First-principles data

| Formula | Symmetry | Method | Remark | Result | expt. |
|---|---|---|---|---|---|
| C2H3ClCu2N4S | C2/c | r2SCAN+rVV10 | - | energy above the ground-state hull 311 meV per atom; cohesion energy 4.19 eV per atom; volumetric mass density 2.80 g/cc | - |
| Cs4PbGe3Cl12 | Im-3m | r2SCAN+rVV10 | - | energy above the ground-state hull 28 meV per atom; cohesion energy 3.34 eV per atom; volumetric mass density 3.78 g/cc; heat of formation with spin-orbit effects included -1.615 eV per atom | - |
| Cs2RbEuF6 | P21/c | r2SCAN meta-GGA | - | energy above the ground-state hull 0.0 meV per atom; cohesion energy 4.32 eV per atom; volumetric mass density 4.48 g/cc | - |
| ordered Na0.5Li0.5FeCl4 | I-4m2 | r2SCAN+U+rVV10 | - | energy above the ground-state hull 68 meV per atom; volumetric mass density 2.33 g/cc | - |
| H4NNaS | R-3m | r2SCAN+rVV10 | - | energy above the ground-state hull 17 meV per atom; cohesion energy 3.17 eV per atom; volumetric mass density 1.41 g/cc | - |
| Co3Cu3O16Te2 | P1 | r2SCAN+U | One compound that might be among its lowest competing phases, Cu5Co19O32 (structure by analogy, space group R3m, with 56 atoms in its primitive cell), went uncalculated, so the energy above the hull may be too low | energy above the ground-state hull 134 meV per atom | - |
| FrLaNb2O7 | P4/mmm | r2SCAN meta-GGA | - | energy above the ground-state hull 10 meV per atom; volumetric mass density 6.25 g/cc; heat of formation with spin-orbit effects included -3.083 eV per atom | - |
| sodium silver gallium chloride (NaAgGa2Cl8) | P-3 | r2SCAN+rVV10 | - | energy above the ground-state hull 50 meV per atom; cohesion energy 3.12 eV per atom; volumetric mass density 2.96 g/cc | - |
| NaCdAs | Pnma | r2SCAN meta-GGA | - | energy above the ground-state hull 0.0 meV per atom; cohesion energy 2.18 eV per atom; volumetric mass density 5.14 g/cc | - |
| FeGaO3 | P1 | r2SCAN+U | - | energy above the ground-state hull 15 meV per atom; volumetric mass density 5.51 g/cc | FeGaO3 (Pna21): density = 5330 kg/m³ |
| erbium molybdenum oxide (Er5Mo2O12) | C2 | r2SCAN+U | 4f levels left out | energy above the ground-state hull 0.0 meV per atom; volumetric mass density 8.32 g/cc; net magnetic moment excluding 4f moments 0.00 μB per formula unit | - |
| BaI6O18Sn | R3 | r2SCAN meta-GGA | - | energy above the ground-state hull 0.0 meV per atom; cohesion energy 3.20 eV per atom; volumetric mass density 5.15 g/cc; heat of formation with spin-orbit effects included -0.721 eV per atom | - |
| RbTl2HgBr5 | I4/mcm | r2SCAN+rVV10 | - | energy above the ground-state hull 9 meV per atom; cohesion energy 2.58 eV per atom; volumetric mass density 6.22 g/cc; heat of formation with spin-orbit effects included -1.025 eV per atom | - |
| AgCuCr2O4 | P-6m2 | r2SCAN+U | - | energy above the ground-state hull 0.0 meV per atom; volumetric mass density 6.16 g/cc | - |
| CsF2H4N | Pnma | r2SCAN meta-GGA | - | energy above the ground-state hull 0.0 meV per atom; cohesion energy 3.49 eV per atom; volumetric mass density 3.10 g/cc | - |
| C12H8BrCuN2 | P-1 | r2SCAN+rVV10 | - | energy above the ground-state hull 307 meV per atom; cohesion energy 5.18 eV per atom; volumetric mass density 1.96 g/cc | - |
| Tb4Si3S12 | P21/c | r2SCAN meta-GGA | 4f levels left out | energy above the ground-state hull 0.0 meV per atom; volumetric mass density 4.17 g/cc | density = 4.256 g/cm³ (monoclinic, single crystal, calculated from X-ray cell) |
| FrHTe | Amm2 | r2SCAN+rVV10 | - | energy above the ground-state hull 13 meV per atom; volumetric mass density 5.34 g/cc; heat of formation with spin-orbit effects included -0.676 eV per atom | - |
| zirconium oxide (ZrO2) | C2/m | r2SCAN meta-GGA | - | energy above the ground-state hull 128 meV per atom; cohesion energy 7.40 eV per atom; volumetric mass density 4.58 g/cc | ZrO2 (monoclinic, P21/c): cohesive energy = 7.63 eV per atom (atomization enthalpy at 298 K, thermochemical cycle); ZrO2 (phase not stated): density = 5.89 g/cm³ |
| sodium lithium magnesium germanide (NaLiMgGe) | F-43m | r2SCAN meta-GGA | - | energy above the ground-state hull 51 meV per atom; cohesion energy 2.32 eV per atom; volumetric mass density 2.85 g/cc | - |
| C3H6Cl9N7OP6 | P-1 | r2SCAN+rVV10 | - | energy above the ground-state hull 111 meV per atom; cohesion energy 3.93 eV per atom; volumetric mass density 2.09 g/cc | - |
| calcium tin bromide (Ca5Sn3Br16) | Cm | r2SCAN+rVV10 | - | energy above the ground-state hull 26 meV per atom; cohesion energy 3.61 eV per atom; volumetric mass density 3.74 g/cc; heat of formation with spin-orbit effects included -1.716 eV per atom | - |
| lithium strontium gadolinium selenide (LiSrGdSe3) | C2/m | r2SCAN+rVV10 | - | energy above the ground-state hull 10 meV per atom; cohesion energy 4.73 eV per atom; volumetric mass density 5.29 g/cc | - |
| Cs2Ca2NpO6 | C2/m | r2SCAN meta-GGA | - | energy above the ground-state hull 50 meV per atom; cohesion energy 5.29 eV per atom; volumetric mass density 5.22 g/cc; heat of formation with spin-orbit effects included -2.865 eV per atom | - |
| FrNa2P | Pmmn | r2SCAN+rVV10 | - | energy above the ground-state hull 3 meV per atom; volumetric mass density 3.90 g/cc; heat of formation with spin-orbit effects included -0.403 eV per atom | - |
| AsHSi | Pm | r2SCAN+rVV10 | - | energy above the ground-state hull 29 meV per atom; cohesion energy 3.45 eV per atom; volumetric mass density 3.32 g/cc | - |
| NaGa2Br3 | I4/mmm | r2SCAN+rVV10 | - | energy above the ground-state hull 147 meV per atom; cohesion energy 2.84 eV per atom; volumetric mass density 3.89 g/cc | - |
| C10H16I2N4S2Zn | P-1 | r2SCAN+rVV10 | - | energy above the ground-state hull 206 meV per atom; cohesion energy 4.26 eV per atom; volumetric mass density 2.24 g/cc; heat of formation with spin-orbit effects included -0.138 eV per atom | - |
| AgF5Te | Pnma | r2SCAN+rVV10 | - | energy above the ground-state hull 0.0 meV per atom; cohesion energy 3.44 eV per atom; volumetric mass density 5.52 g/cc; heat of formation with spin-orbit effects included -1.980 eV per atom | - |
| Rb2CoPdCl6 | R-3m | r2SCAN+U | - | energy above the ground-state hull 46 meV per atom; volumetric mass density 3.73 g/cc | - |
| ordered CdSn0.5Si0.5As2 | I-4 | r2SCAN+rVV10 | - | energy above the ground-state hull 2 meV per atom; cohesion energy 3.08 eV per atom; volumetric mass density 5.41 g/cc; heat of formation with spin-orbit effects included -0.182 eV per atom | - |
| ClI2Ir | C2/m | r2SCAN+rVV10 | - | energy above the ground-state hull 18 meV per atom; cohesion energy 3.32 eV per atom; volumetric mass density 6.68 g/cc; heat of formation with spin-orbit effects included -0.355 eV per atom | - |